1. In5GaO8 (F-43m): r²SCAN+rVV10 width of the transparency window above the lowest plasmon 0.00 eV, width of the photon-energy range with indefinite permittivity 0.00 eV, C* value in CIELAB colour space 21, CIE L* 34, a* 13, CIE 1976 colour parameter b* 16